DFT results

compound & symmetry & theory & result \\
\hline
Al$_3$Ta$_5$ & I4/mcm & PET-MAD-S 1.6 (machine-learned potential) & unit cell volume (Z = 4) 540.2 Å³ \\
PbSn$_4$Se$_5$ & I4/m & LDA & unit cell volume 519.8 Å³; number of atoms in the cell 20 \\
Y2MgCu2 & C2/c & r²SCAN & unit cell volume (Z = 4) 429.4 Å³ \\
Tc$_{15}$VZr$_4$MgSc$_3$ & P3m1 & PBEsol & unit cell volume (Z = 1) 393.6 Å³ \\